Computed values

| Formula | Symmetry | Theory | Remark | Result |
|---|---|---|---|---|
| tetragonal Mn$_{4}$Fe$_{2}$AlPb | No. 139 | PBEsol+SOC | another spin order may be lower | magnetic moment 12.51 μB/formula unit |
| orthorhombic Rh$_{3}$CoRu$_{3}$Ti | No. 25 | DFT (r2SCAN) | another spin order may be lower | net magnetic moment 1.98 μB/formula unit |
| trigonal BiTiGeO$_{6}$ | No. 163 | DFT (r2SCAN) | - | total magnetic moment 0.00 μB/formula unit |
| tetragonal CeCoSi | No. 129 | WC | - | magnetic moment per formula unit 0.00 μB |